Computed values

## a-LaAlO3, substitutional B impurity at the Al site, mean value for the sites sampled
HSE06 results
remark: this method missed its lab check; a learned potential made the glass
vertical CTL (+1 → 0) vs. VBM: 2.60 eV
+1 → 0 charge transition level below the conduction band bottom, atoms fixed in the relaxed structure of charge state +1: 2.67 eV

## tetragonal CHN (space group I4mm, No. 107), under 2 GPa pressure
HSE06+BSE results
lowest direct exciton binding energy: 3.567 eV
photon energy of the first optically allowed exciton resonance: 5.590 eV
n(589 nm) with excitonic effects: 1.709

## BaMoO4 (space group P2_1/m, No. 11), substitutional Co impurity at the Mo site
r2SCAN with HSE06 band edges results
(2-/3-) thermodynamic transition level above the valence band edge: 4.52 eV
(2-/3-) thermodynamic transition level below the conduction band edge: 1.08 eV

## HfSSe (space group C2/c)
rev-vdW-DF2 results
theoretical band gap E_g: 0.62 eV

## ordered W0.5Mo0.5Se1.5S0.5 (space group P-6m2, No. 187)
HSE06 + spin-orbit coupling results
ratio of electrical conductivity to relaxation time at 600 K without doping: 0.0019 ×10¹⁸ per Ω m s
ratio of electrical conductivity to relaxation time at 900 K without doping: 0.040 ×10¹⁸ per Ω m s

## V4Cr3Rh (space group P4/mmm)
r2SCAN results
g(E_F): 0.43 per eV per atom

## Ca2RhPdGa (space group Imm2, No. 44)
HSE06 results
lowest Γ-point phonon frequency excluding acoustic modes (imaginary reported as negative): 104.5 cm⁻¹

## ScHf2N3 (space group P-3m1, No. 164), spin-orbit: if heavy
the Boltzmann equation for a metal (on r2SCAN's electron-phonon coupling, with PBEsol's spin-orbit correction) results
resistivity due to phonon scattering at 300 K, calculated with the r2SCAN functional and any correction for spin-orbit interaction: 15.09 μΩ-cm
r2SCAN electron-phonon resistivity at 300 K in the lowest-resistivity direction, including any SOC correction: 14.48 μΩ-cm
resistivity anisotropy ρ_max/ρ_min (r2SCAN, with any spin-orbit correction): 1.14
electron λ_mfp (300 K, r2SCAN, any SOC correction applied): 6.7 nm
τ_Drude (300 K, r2SCAN, SOC-corrected where applicable): 6.5 fs
300 K resistivity of 8-nm-wide square nanowires from r2SCAN, corrected for spin-orbit interaction where applicable: 24.9 μΩ-cm

## RhPt8 (space group I4/mmm, No. 139)
r2SCAN results
logarithmic derivative of the magnetic moment with respect to volume: 3.84
B: 255 GPa

## bcc niobium (100) on top of orthorhombic CaTi2O4 (001)
r2SCAN+rVV10 results
interfacial work of separation: 2.56 J/m²
minimum atom–atom distance between film and substrate: 2.05 Å
work function difference (Nb minus CaTi2O4): 0.74 eV

## CsIn2TiCl6 (space group C2/m)
r2SCAN+U+rVV10 results
cell volume per atom: 31.5 Å³/atom

## Fe2TaAl (space group Cm, No. 8)
r2SCAN results
theoretical band gap E_g: 0.00 eV

## monoclinic HfO2 (space group P21/c), Ti on Hf's site next to interstitial N
HSE06 results
remark: Ti_Hf–N_i(+5) may not be converged; Ti_Hf–N_i can rearrange into a lower defect; N_i can rearrange into a lower defect
binding energy (> 0 is attractive) for Fermi level at the host's own trapped hole's level: 1.33 eV

## ScCrO4 (space group I4_1/amd, No. 141)
r2SCAN results
cell volume per atom: 11.6 Å³/atom

## Sc3MnC3 (space group Cmcm, No. 63)
r2SCAN results
density: 4.07 g/cm3

## B2 VFe, spin-restricted
r2SCAN results
ΔE_f: 0.15 eV per atom